{"formula": "tetragonal B4 Rh4 Sc1", "sg": "P4_2/nmc", "xc": "r2SCAN", "field gradient Vzz (B) [×10²¹ V/m²]": -0.44, "field gradient's asymmetry (B)": 0.54, "quadrupole coupling size (B) [MHz]": 0.437, "highest NQR line (B) [MHz]": 0.229}
{"formula": "tetragonal Ca1 K2 O7 Ta2", "sg": "I4/mmm", "xc": "r2SCAN", "field gradient Vzz (K) [×10²¹ V/m²]": 0.37, "field gradient's asymmetry (K)": 0.00, "quadrupole coupling size (K) [MHz]": 0.543, "highest NQR line (K) [MHz]": 0.272, "field gradient Vzz (Ca) [×10²¹ V/m²]": 0.35, "field gradient's asymmetry (Ca)": 0.00}
{"formula": "BaSrMg2Bi4", "sg": "I4mm", "xc": "r2SCAN+rVV10", "field gradient Vzz (Ba) [×10²¹ V/m²]": 0.51, "field gradient's asymmetry (Ba)": 0.00, "quadrupole coupling size (Ba) [MHz]": 2.91, "highest NQR line (Ba) [MHz]": 1.45, "field gradient Vzz (Sr) [×10²¹ V/m²]": 0.68, "field gradient's asymmetry (Sr)": 0.00}
{"formula": "K2HfCl8", "sg": "C2/m", "xc": "r2SCAN+rVV10", "field gradient Vzz (K) [×10²¹ V/m²]": 1.07, "field gradient's asymmetry (K)": 0.37, "quadrupole coupling size (K) [MHz]": 1.57, "highest NQR line (K) [MHz]": 0.801, "field gradient Vzz (Hf) [×10²¹ V/m²]": 1.92, "field gradient's asymmetry (Hf)": 0.67}
{"formula": "BaPtZn2Sn", "sg": "I4mm", "xc": "r2SCAN", "field gradient Vzz (Ba) [×10²¹ V/m²]": 4.72, "field gradient's asymmetry (Ba)": 0.00, "quadrupole coupling size (Ba) [MHz]": 26.9, "highest NQR line (Ba) [MHz]": 13.5, "field gradient Vzz (Zn) [×10²¹ V/m²]": -3.22, "field gradient's asymmetry (Zn)": 0.03}
{"formula": "tetragonal Co1 Fe2 N1 Pd1", "sg": "P4/mmm", "xc": "r2SCAN", "field gradient Vzz (Fe) [×10²¹ V/m²]": -4.91, "field gradient's asymmetry (Fe)": 0.44, "field gradient Vzz (Co) [×10²¹ V/m²]": -3.86, "field gradient's asymmetry (Co)": 0.00, "quadrupole coupling size (Co) [MHz]": 39.2, "highest NQR line (Co) [MHz]": 8.40}
{"formula": "hexagonal Pt1 Sb2 Ti6", "sg": "P-62m", "xc": "r2SCAN", "field gradient Vzz (Sb) [×10²¹ V/m²]": 7.31, "field gradient's asymmetry (Sb)": 0.00, "quadrupole coupling size (Sb) [MHz]": 96.0, "highest NQR line (Sb) [MHz]": 28.8}
{"formula": "trigonal Ba7 Cu3 H17", "sg": "P31c", "xc": "r2SCAN", "field gradient Vzz (Cu) [×10²¹ V/m²]": 0.53, "field gradient's asymmetry (Cu)": 0.97, "quadrupole coupling size (Cu) [MHz]": 2.80, "highest NQR line (Cu) [MHz]": 1.60}